| crystal | space group | theory | result |
|---|---|---|---|
| ScPd5Zn2 | No. 139 | r²SCAN | plasma frequency 3.79 eV; rms electron group velocity at EF 4.77 ×10⁵ m/s; ρ0λ product 17.8 ×10⁻¹⁶ Ω m²; lowest plasma frequency ωp 3.51 eV; maximum plasma energy ħω_p 4.30 eV; ρλ along the most favorable axis 16.3 ×10⁻¹⁶ Ω m² |
| Cr3MnAs4 | No. 10 | r²SCAN | plasma frequency 3.13 eV; rms electron group velocity at EF 5.17 ×10⁵ m/s; ρ0λ product 27.7 ×10⁻¹⁶ Ω m²; lowest plasma frequency ωp 2.90 eV; maximum plasma energy ħω_p 3.47 eV; ρλ along the most favorable axis 23.5 ×10⁻¹⁶ Ω m² |
| ScMg3In | No. 160 | r²SCAN | plasma frequency 4.17 eV; rms electron group velocity at EF 4.68 ×10⁵ m/s; ρ0λ product 14.0 ×10⁻¹⁶ Ω m²; lowest plasma frequency ωp 3.88 eV; maximum plasma energy ħω_p 4.71 eV; ρλ along the most favorable axis 10.9 ×10⁻¹⁶ Ω m² |
| Y3ZnC | Pnma | r²SCAN | plasma frequency 1.85 eV; rms electron group velocity at EF 1.97 ×10⁵ m/s; ρ0λ product 31.0 ×10⁻¹⁶ Ω m²; lowest plasma frequency ωp 1.30 eV; maximum plasma energy ħω_p 2.26 eV; ρλ along the most favorable axis 20.3 ×10⁻¹⁶ Ω m² |
| Y5Pt2Au | I4/mcm | r²SCAN | plasma frequency 2.24 eV; rms electron group velocity at EF 2.39 ×10⁵ m/s; ρ0λ product 25.6 ×10⁻¹⁶ Ω m²; lowest plasma frequency ωp 2.15 eV; maximum plasma energy ħω_p 2.40 eV; ρλ along the most favorable axis 22.8 ×10⁻¹⁶ Ω m² |
| Y2Co2GeSiC | No. 8 | r²SCAN | plasma frequency 2.86 eV; rms electron group velocity at EF 3.14 ×10⁵ m/s; ρ0λ product 19.9 ×10⁻¹⁶ Ω m²; lowest plasma frequency ωp 2.10 eV; maximum plasma energy ħω_p 3.33 eV; ρλ along the most favorable axis 14.9 ×10⁻¹⁶ Ω m² |
| Zr2Mn2C3 | No. 12 | r²SCAN | plasma frequency 0.71 eV; rms electron group velocity at EF 1.70 ×10⁵ m/s; ρ0λ product 186 ×10⁻¹⁶ Ω m²; lowest plasma frequency ωp 0.51 eV; maximum plasma energy ħω_p 0.90 eV; ρλ along the most favorable axis 130 ×10⁻¹⁶ Ω m² |
| NbNiCuIn | No. 216 | r²SCAN | plasma frequency 4.18 eV; rms electron group velocity at EF 4.29 ×10⁵ m/s; ρ0λ product 12.5 ×10⁻¹⁶ Ω m² |
| PdPtAgSb | No. 216 | r²SCAN | plasma frequency 6.04 eV; rms electron group velocity at EF 8.36 ×10⁵ m/s; ρ0λ product 11.3 ×10⁻¹⁶ Ω m² |
| GaCrSnO6 | P42nm | r2SCAN+U | plasma frequency 0.23 eV; rms electron group velocity at EF 1.02 ×10⁵ m/s; ρ0λ product 953 ×10⁻¹⁶ Ω m²; lowest plasma frequency ωp 0.23 eV; maximum plasma energy ħω_p 0.24 eV; ρλ along the most favorable axis 883 ×10⁻¹⁶ Ω m² |
| V2MnPd8 | No. 12 | r²SCAN | plasma frequency 3.08 eV; rms electron group velocity at EF 3.01 ×10⁵ m/s; ρ0λ product 18.8 ×10⁻¹⁶ Ω m²; lowest plasma frequency ωp 2.89 eV; maximum plasma energy ħω_p 3.43 eV; ρλ along the most favorable axis 15.9 ×10⁻¹⁶ Ω m² |
| Pd3AuAl2 | No. 11 | r²SCAN | plasma frequency 4.39 eV; rms electron group velocity at EF 7.03 ×10⁵ m/s; ρ0λ product 19.0 ×10⁻¹⁶ Ω m²; lowest plasma frequency ωp 3.64 eV; maximum plasma energy ħω_p 5.21 eV; ρλ along the most favorable axis 14.4 ×10⁻¹⁶ Ω m² |
| SrCaLa2Rh | P4/mmm | r²SCAN | plasma frequency 2.53 eV; rms electron group velocity at EF 3.60 ×10⁵ m/s; ρ0λ product 29.9 ×10⁻¹⁶ Ω m²; lowest plasma frequency ωp 2.19 eV; maximum plasma energy ħω_p 2.68 eV; ρλ along the most favorable axis 26.9 ×10⁻¹⁶ Ω m² |
| Cr5MnRh6 | Cmmm | r²SCAN | plasma frequency 4.33 eV; rms electron group velocity at EF 3.11 ×10⁵ m/s; ρ0λ product 9.07 ×10⁻¹⁶ Ω m²; lowest plasma frequency ωp 4.11 eV; maximum plasma energy ħω_p 4.46 eV; ρλ along the most favorable axis 8.47 ×10⁻¹⁶ Ω m² |
| Y6Sb3TeSe2 | No. 12 | r2SCAN+rVV10 | plasma frequency 3.88 eV; rms electron group velocity at EF 6.66 ×10⁵ m/s; ρ0λ product 22.7 ×10⁻¹⁶ Ω m²; lowest plasma frequency ωp 3.61 eV; maximum plasma energy ħω_p 4.27 eV; ρλ along the most favorable axis 19.5 ×10⁻¹⁶ Ω m² |
| Pd2SnTe3 | No. 164 | r2SCAN+rVV10 | plasma frequency 4.19 eV; rms electron group velocity at EF 5.36 ×10⁵ m/s; ρ0λ product 16.5 ×10⁻¹⁶ Ω m²; lowest plasma frequency ωp 3.88 eV; maximum plasma energy ħω_p 4.33 eV; ρλ along the most favorable axis 15.8 ×10⁻¹⁶ Ω m² |